{"compound": "Sc3RhAl3Ge2", "space_group": "P-62m", "method": "r2SCAN", "unscreened Drude plasma energy [eV]": 2.74, "lowest unscreened intraband plasma energy over electric-field directions [eV]": 2.67, "lowest-energy plasmon [eV]": 16.33, "solar-weighted absorptance of an optically thick sample [%]": 51, "visible light transmission (VLT) through a 10 nm film [%]": 22, "hyperbolic bandwidth [eV]": 0.00}
{"compound": "tetragonal Hf-Mn-Pd compound Hf8MnPd3", "space_group": "P4/mmm", "method": "r2SCAN", "dNN(Hf–Pd) [Å]": 2.87, "dNN(Hf–Mn) [Å]": 2.95}
{"compound": "orthorhombic AsO4Sc5", "space_group": "Immm", "method": "PBEsol", "minimum optical phonon frequency ω_min at the Γ point (imaginary modes negative) [1/cm]": -83.41}
{"compound": "Ga3Bi", "space_group": "P63/mmc", "method": "r2SCAN", "hyperbolic bandwidth [eV]": 0.00, "mean imaginary part of the interband dielectric function from 800 to 2500 nm": 80}
{"compound": "orthorhombic GeMg2N4Ti", "space_group": "Pmn21", "system": "free holes", "method": "HSE06 + SOC", "absolute Seebeck coefficient S(T = 300 K) at doping level N = 1e+18 cm⁻³ [uV/K]": 612, "absolute Seebeck coefficient S(T = 300 K) at doping level N = 1e+19 cm⁻³ [uV/K]": 414, "absolute Seebeck coefficient S(T = 300 K) at doping level N = 1e+20 cm⁻³ [uV/K]": 226, "absolute Seebeck coefficient S(T = 300 K) at doping level N = 1e+21 cm⁻³ [uV/K]": 92}
{"compound": "hexagonal Nd-Au-Sn compound NdAuSn", "space_group": "P63mc", "method": "r2SCAN", "electric field gradient Vzz at Sn [×10²¹ V/m²]": 8.80, "ηQ(Sn)": 0.00}
{"compound": "monoclinic ruthenium tin antimonide (RuSnSb6)", "space_group": "C2/m", "system": "antimony-121 Mössbauer spectra", "method": "r2SCAN+rVV10", "average isomer shift relative to InSb [mm/s]": -1.17}
{"compound": "tetragonal titanium cobalt ruthenium boride (Ti9Co2Ru18B8)", "space_group": "P4/mbm", "method": "r2SCAN", "occupation n_3d per Ti atom": 2.7, "Ti 3d-band center vs. EF (occupied states) [eV]": -2.21, "occupation n_3d per Co atom": 7.5, "Co 3d-band center vs. EF (occupied states) [eV]": -3.27, "occupation n_4d per Ru atom": 7.3, "Ru 4d-band center vs. EF (occupied states) [eV]": -2.87}
{"compound": "tetragonal Ag2GeMgS4(0 0 1) slab", "space_group": "I-4", "method": "r2SCAN+rVV10", "surface energy σ [J m-2]": 0.70}
{"compound": "2H-Se2W", "system": "Ge_Se", "method": "r2SCAN+rVV10 with HSE06 band edges", "FWHM at room temperature of the luminescence from electron capture by a centre of charge 0 [eV]": 0.31}
{"compound": "orthorhombic Au-In-Bi compound Au2In2Bi", "space_group": "Cmc21", "method": "r2SCAN", "remark": "elastically unstable", "elastic constant C11 [GPa]": 94.3, "elastic constant C12 [GPa]": 56.4, "elastic constant C13 [GPa]": 70.2, "elastic constant C22 [GPa]": 76.5, "elastic constant C23 [GPa]": 47.5, "elastic constant C33 [GPa]": 62.0}
{"compound": "Cd2Sn2SSe3", "space_group": "Pmm2", "system": "on the lattice of Pb2Sn2SSe3", "method": "PBEsol", "minimum optical phonon frequency ω_min at the Γ point (imaginary modes negative) [1/cm]": -121.2}
{"compound": "triclinic bismuth manganese iron oxide (Bi4MnFe3O12)", "space_group": "P1", "method": "r2SCAN", "Curie temperature [K]": 434, "molecular-field ordering temperature [K]": 717, "Weiss temperature θW [K]": -687, "bandwidth of spin-wave excitations [meV]": 107}
{"compound": "monoclinic Y-Sc compound Y2Sc", "space_group": "Cm", "method": "r2SCAN", "formation enthalpy [eV/atom]": 0.04}
{"compound": "tetragonal strontium silver indium germanide (Sr2Ag3In4Ge)", "space_group": "P-4m2", "method": "r2SCAN", "dNN(Ag–In) [Å]": 2.72, "dNN(In–Ge) [Å]": 2.80, "dNN(Sr–Ag) [Å]": 3.52}
{"compound": "Hf2TiNi2Pd2As4", "space_group": "Pm", "method": "r2SCAN", "average Bader volume of Hf [Å3]": 13.5, "average Bader volume of Ti [Å3]": 10.3, "average Bader volume of Ni [Å3]": 13.1, "average Bader volume of Pd [Å3]": 17.5, "average Bader volume of As [Å3]": 20.3}
{"compound": "cubic Ba2O6SeZn", "space_group": "Fm-3m", "method": "GAM", "minimum optical phonon frequency ω_min at the Γ point (imaginary modes negative) [1/cm]": 75.83}
{"compound": "TlBiVI6", "space_group": "P312", "method": "r2SCAN+U+rVV10", "V-site μ_spin magnitude (incl. SOC) [μ_B]": 2.68}
{"compound": "orthorhombic hafnium platinum zirconium nitride (HfPt3Zr4N2)", "space_group": "Fmmm", "method": "MS-B86bl", "formation enthalpy [eV/atom]": -0.46}
{"compound": "cubic Nb-Ni-Ga compound NbNiGa", "space_group": "F-43m", "system": "at 300 K", "method": "r2SCAN", "median mean free path of heat carriers [nm]": 56, "median heat-carrier speed [km/s]": 3.2, "median relaxation time of heat-carrying phonons [ps]": 15}
{"compound": "ScNaSnS4", "space_group": "Imma", "system": "on the lattice of ScAgSnS4", "method": "HSE06", "calculated lowest direct band-gap energy E_dir [eV]": 1.594}
{"compound": "tetragonal scandium ruthenium palladium carbide (Sc2RuPdC)", "space_group": "P4/mmm", "method": "r2SCAN", "reflectance at 450 nm [%]": 38, "reflectance at 550 nm [%]": 40, "reflectance at 633 nm [%]": 49, "reflectance at 650 nm [%]": 51}
{"compound": "rhombohedral lithium niobium fluoride (LiNbF6)", "space_group": "R-3", "method": "r2SCAN", "average self-force constant of Li [N/m]": 46, "average self-force constant of Nb [N/m]": 709, "average self-force constant of F [N/m]": 151}
{"compound": "tetragonal BiOSe2Te", "space_group": "P4/nmm", "method": "HSE06", "calculated SOC-corrected band gap [eV]": 0.00}